r²SCAN gives Ba3Cu2O4F2 in I4/mmm, no. 139 a density of states effective mass for electrons of 2.7 m0, a CB effective density of states at 300 K of 1.1e+20 per cm³, an energy distance to the next-lowest conduction band with the same spin orientation of 0.00 eV, a hole effective mass m_p* of 0.50 m0, a valence band DOS mass of 3.0 m0 and a VB effective density of states at 300 K of 1.3e+20 per cm³.
r2SCAN+rVV10 gives RbZnIF2 in Cmcm a density of states effective mass for electrons of 0.48 m0, a CB effective density of states at 300 K of 8.3e+18 per cm³, a gap to the next-higher conduction band of 2.09 eV, a hole effective mass m_p* of 2.0 m0, a valence band DOS mass of 4.6 m0 and a VB effective density of states at 300 K of 2.5e+20 per cm³.
r²SCAN predicts that BaGeOF4 in Pbcm has a density of states effective mass for electrons of 0.58 m0, a CB effective density of states at 300 K of 1.1e+19 per cm³, a gap to the next-higher conduction band of 0.47 eV, a hole effective mass m_p* of 2.0 m0, a valence band DOS mass of 7.6 m0 and a VB effective density of states at 300 K of 5.2e+20 per cm³.
r²SCAN gives Cs3As5O9 in P31m, no. 157 a density of states effective mass for electrons of 0.68 m0, a CB effective density of states at 300 K of 1.4e+19 per cm³, a gap to the next-higher conduction band of 0.82 eV, a hole effective mass m_p* of 4.0 m0, a valence band DOS mass of 6.9 m0 and a VB effective density of states at 300 K of 4.5e+20 per cm³.
r2SCAN+U predicts that CaVF5 in P21/c has a density of states effective mass for electrons of 36 m0, a CB effective density of states at 300 K of 5.4e+21 per cm³, an energy distance to the next-lowest conduction band with the same spin orientation of 0.01 eV, a valence band DOS mass of 44 m0, a VB effective density of states at 300 K of 7.4e+21 per cm³ and a splitting between the top valence band and the next same-spin band of 0.01 eV.